First-principles data

We ran r2SCAN+rVV10 on cubic InSb (111)A with a hexagonal FeSn (0001) overlayer and found that its minimum atom–atom distance between film and substrate is 2.65 angstrom and its interface dipole potential is 0.83 eV.
We ran r2SCAN+rVV10 on Rb2MoS4 [Pnma] and found that its E_f is -1.14 eV/atom.
When a ZnAl2S4(111) slab [Fd-3m] (terminated by a half layer of Al over S, from the bulk band edges) is calculated with HSE06, the surface IP is 7.91 eV.
We ran r²SCAN on LaYAg4 [Cmmm] and found that its shear modulus G is 22.0 GPa, its Young modulus is 60.0 GPa, its Poisson ratio is 0.36, its calculated density is 8.02 g/cm^3, its inverse volume compressibility is 71.2 GPa and its universal anisotropic index is 1.1.
When NbPdAu [Pnma] is calculated with r²SCAN, the imaginary dielectric function ε2 (interband only) at 0.5 eV is 27, the imaginary dielectric function ε2 (interband only) at 0.75 eV is 25, the imaginary dielectric function ε2 (interband only) at 1 eV is 33, the imaginary dielectric function ε2 (interband only) at 1.25 eV is 35, the imaginary dielectric function ε2 (interband only) at 1.5 eV is 33 and the imaginary dielectric function ε2 (interband only) at 2 eV is 23.
We ran r2SCAN+rVV10 with HSE06 band edges on a monoclinic Ta2O5 (110)/cubic KBr (100) stack and found that its VBO (film − the substrate) is -0.0383 eV and its CBO (film − the substrate) is -0.868 eV.
When Ca6Au2In [Immm] is calculated with r²SCAN, the D(EF) with spin-orbit interaction is 0.63 per eV per atom.
When ZrPtCuSi2 [I-4m2] is calculated with r²SCAN, the shear modulus G is 79.8 GPa, the Young modulus is 208 GPa, the Poisson ratio is 0.31, the calculated density is 8.91 g/cm^3, the inverse volume compressibility is 177 GPa and the universal anisotropic index is 0.11.
When Ac2MgN2I2 [I4/mmm] is calculated with r2SCAN+rVV10 shifted to the HSE06 gap, the calculated offset of the absorption onset above the band gap is 1.31 eV, the photon energy at which the direct absorption coefficient reaches 10 μm⁻¹ is 3.50 eV, the optical absorption coefficient for vertical transitions at a wavelength of 589 nm is 0.29 per μm and the maximum theoretical PV efficiency for a 0.5-micrometer-thick absorber (direct absorption only) is 5.8 %.
When La3Mg2Ag4 [C2/m] is calculated with r²SCAN, the E_f is -0.25 eV/atom.
When Ni2WSe4 [I-42m] is calculated with r2SCAN+rVV10, the exfoliation energy (E_exf) is 21.0 meV/Å², the energy cost per atom of exfoliating a layer is 90 meV/atom, the N(EF) of the monolayer is 0.54 per eV per atom and the Φ_monolayer is 4.94 eV.
We ran PET-OMat-S+D3(BJ) (machine-learned potential) on CsAgCaTe2 [I-4m2] and found that its frequency of the lowest Γ-point optical mode (negative values denote imaginary frequencies) is 47.11 cm-1.
We ran r2SCAN+rVV10 on L-SbOF (calculated at 300 K) and found that its v_median of heat carriers along the axis of smallest κ is 1.3 km/s and its median heat-carrier lifetime in the least thermally conductive direction is 10 ps.
We ran r2SCAN+rVV10 on orthorhombic As2O5 (100) with an orthorhombic BaZnOS (010) overlayer and found that its interfacial work of separation is 0.94 J/m², its minimum atom–atom distance between film and substrate is 1.73 angstrom and its interface dipole potential is -0.80 eV.
We ran MACE-MPA-0 (machine-learned potential) on NaCu2VSe4 [P-42m] and found that its second-order elastic constant C11 is 43.46 GPa, its second-order elastic constant C12 is 6.51 GPa, its second-order elastic constant C13 is 7.89 GPa, its second-order elastic constant C33 is 27.62 GPa and its second-order elastic constant C44 is -2.49 GPa.
When KBeP [C2/m] is calculated with HSE06, the calculated VBM–CBM gap is 2.76 eV.
We ran HSE06 on a complex of substitutional oxygen and substitutional arsenic in C [Fd-3m] (remark: As_C–O_C(0) has rearranged away from the named sites; As_C–O_C(-1) is lower with its parts further apart) and found that its transition level ε(0/-) measured from the VBM is 3.46 eV and its transition level ε(0/-) measured down from the CBM is 1.84 eV.
When Sr3BiAs [Pmmn] is calculated with HSE06+SOC, the Seebeck coefficient at zero doping and T = 600 K is -340 μV K⁻¹ and the Seebeck coefficient at zero doping and T = 900 K is -260 μV K⁻¹.
We ran r2SCAN+rVV10 on half-Heusler ZrNiSn and found that its E_f is -0.77 eV/atom.
When GaTi3N2 [P6_3/mmc] is calculated with r2SCAN, from the optical spectrum, the free-carrier plasma energy is 2.75 eV.
When Ag3Au2Sn [Fddd] is calculated with r²SCAN, the tin 5p occupation number per atom is 3.1 and the DOS-weighted average of E − EF over occupied Sn 5p states is -3.80 eV.
When Rb2GeOSeS [C2/m] is calculated with r2SCAN+rVV10, the oxygen 2p occupation number per atom is 5.0, the band center ε_2p − E_VBM of occupied O states is -3.21 eV, the selenium 4p occupation number per atom is 4.9, the band center ε_4p − E_VBM of occupied Se states is -0.86 eV, the sulfur 3p occupation number per atom is 4.9 and the band center ε_3p − E_VBM of occupied S states is -1.08 eV.
We ran r²SCAN on Y2Pt3Ge [R-3m] and found that its Pt–Ge nearest-neighbor distance is 2.64 angstrom and its Y–Pt nearest-neighbor distance is 3.08 angstrom.
When Ca2Ta2O7 [Fd-3m] (uniaxially strained by -4.5% along [111]) is calculated with WC, the calculated smallest direct gap is 2.276 eV.
When holes in β-HfMo2O8 [C2/c] is calculated with r2SCAN+SOC, the S at carrier concentration 1e+18 cm⁻³ and T = 300 K is 726 μV K⁻¹, the S at carrier concentration 1e+19 cm⁻³ and T = 300 K is 528 μV K⁻¹, the S at carrier concentration 1e+20 cm⁻³ and T = 300 K is 332 μV K⁻¹ and the S at carrier concentration 1e+21 cm⁻³ and T = 300 K is 152 μV K⁻¹.
When holes in Na2C6O4Br2·4H2O [P-1] is calculated with HSE06+SOC, the S at carrier concentration 1e+18 cm⁻³ and T = 300 K is 693 μV K⁻¹, the S at carrier concentration 1e+19 cm⁻³ and T = 300 K is 495 μV K⁻¹, the S at carrier concentration 1e+20 cm⁻³ and T = 300 K is 295 μV K⁻¹ and the S at carrier concentration 1e+21 cm⁻³ and T = 300 K is 79 μV K⁻¹.
When TbCu(SO4)(OH)3 [Pnma] is calculated with r2SCAN shifted to the HSE06 gap (remark: 4f levels left out), the photon energy at which the direct absorption coefficient reaches 1 μm⁻¹ is 4.85 eV, the calculated offset of the absorption onset above the band gap is 0.70 eV, the photon energy at which the direct absorption coefficient reaches 10 μm⁻¹ is 5.54 eV, the optical absorption coefficient for vertical transitions at a wavelength of 589 nm is 0.00 per μm and the maximum theoretical PV efficiency for a 0.5-micrometer-thick absorber (direct absorption only) is 0.0 %.
We ran r²SCAN on RuRh8 [I4/mmm] and found that its reflectance dip wavelength is 410 nm and its R at the reflectance dip is 75 %.
We ran r2SCAN+rVV10 on a TiS2 contact to ML ZrS2 and found that its unrelaxed work of separation W_sep is 0.245 J/m², its monolayer–substrate separation is 3.25 angstrom, its work function Φ of the contact is 5.99 eV and its vacuum level change (sheet-covered minus bare surface) is -0.0585 eV.
We ran r2SCAN with HSE06 band edges on antisite selenium on the gallium sublattice in monoclinic Ga2Se3 (crystallographic site 4a located at 0.03, 0.25, 0.5) and found that its transition level ε(0/-) measured from the VBM is 0.81 eV, its transition level ε(0/-) measured down from the CBM is 1.30 eV, its transition level ε(-/2-) measured from the VBM is 1.85 eV and its transition level ε(-/2-) measured down from the CBM is 0.26 eV.
When ordered MnGaAl0.5In0.5 [Cm] is calculated with BEEF-vdW, the magnetic moment per atom is 0.48 μ_B/atom.
When BaPd6In6 [Immm] is calculated with r²SCAN, the density of states at the Fermi energy is 0.47 per eV per atom.